DFT results

wurtzite boron monophosphide (No. 186) (-3.6% biaxial strain in the (11-20) plane) was studied in WC (remark: doubtful: so small a gap may close between the k-points), where its calculated energy band gap equals 0.0 eV. Experiment gives unstrained BP (sphalerite) a band gap of 2.1 eV (298 K, approximate).
Within DFT-PBEsol, cubic LiIn2Ge (No. 225) is found to have a cell volume per atom of 21 Å³/atom.
tetragonal Al2GaP2As (No. 119) was studied in HSE06@PBE, where its calculated energy band gap equals 2.2 eV.
tetragonal TaRuCo2 (No. 123) was studied in DFT-PBE, where its ΔHf equals -0.2 eV/atom.
Within DFT-PBEsol, La2SnTe3 (P-4m2) is found to have a cell volume per atom of 30 Å³/atom.
K2O (Fd-3m) was studied in hybrid DFT (HSE06), where its calculated energy band gap equals 1.0 eV.
Within PET-OMAD-S (machine-learned potential), L12 Pd3Pt (Pm-3m) is found to have an isotropic aggregate VS of 1.867 km s⁻¹ and a Debye temperature from elastic constants of 257.1 K.
Within DFT-PBEsol, trigonal Nb2Si (No. 164) is found to have a ρ_calc of 6.873 g/cm³, a nearest-neighbor distance averaged over all atoms of 2.531 Å, a length of lattice vector a of 3.340 Å, a c-axis lattice parameter of 5.351 Å and an avg. NN distance at the Si site (6 neighbors) of 2.531 Å.
MnNiSbSe (P3m1) was studied in r2SCAN+rVV10, where its ρ_calc equals 7.16 g/cm³, its energy above the convex hull of competing phases equals 303 meV per atom, its cohesion energy equals 3.77 eV/atom and its electronic density of states at the Fermi level N(EF) equals 0.48 per eV per atom.
Zr3Te2 (I4/mmm) was studied in r2SCAN+D4, for the best-conducting or the mean polarisation, where its energy of the first plasmon for the polarisation of highest conductivity or averaged over polarisations equals 17.36 eV.
tetragonal CdInGaTe4 (No. 82) was studied in RPBE, where its calculated energy band gap equals 1.1 eV.
Within GW (G0W0@PBE), hexagonal boron nitride is found to have a calculated energy band gap of 4.9 eV. Measurements on it find a band gap of 5.9 eV (hexagonal).
Within MACE-MPA-0 (machine-learned potential), orthorhombic NbMo (No. 67) is found to have a bulk modulus B of 252 GPa.
Within r2SCAN+U, monoclinic V2MoO6 (No. 12) is found to have a ρ_calc of 5.22 g/cm³, an energy above the convex hull of competing phases of 7 meV per atom and an electronic density of states at the Fermi level N(EF) of 0.16 per eV per atom.
orthorhombic Lu2Se2ClF (No. 63) was studied in r2SCAN+D4 (remark: without LO-TO splitting), where its highest phonon wavenumber at q = 0 (without LO–TO splitting) equals 508 1/cm.
cubic VRuSi (No. 216) was studied in DFT-PBEsol, where its min. optical phonon freq. at Γ (imag. as negative) equals 205.8 1/cm.